We ran r²SCAN on Ba3Zn4Al4 in I-43m and found that its interband ε2 (3 eV) is 13 and its interband ε2 (5 eV) is 3.4.

When Nb4Mo3Rh in Pmmm is calculated with r²SCAN, the interband ε2 (0.5 eV) is 100, the interband ε2 (0.75 eV) is 62, the interband ε2 (1 eV) is 53, the interband ε2 (1.25 eV) is 54, the interband ε2 (1.5 eV) is 59 and the interband ε2 (2 eV) is 32.

When BaSrAuGe2Si in Fmmm is calculated with r²SCAN, the interband ε2 (3 eV) is 11 and the interband ε2 (5 eV) is 7.6.

We ran r²SCAN on BaRu2In9 in P6/mmm and found that its interband ε2 (0.5 eV) is 25, its interband ε2 (0.75 eV) is 15, its interband ε2 (1 eV) is 17, its interband ε2 (1.25 eV) is 24, its interband ε2 (1.5 eV) is 37 and its interband ε2 (2 eV) is 27.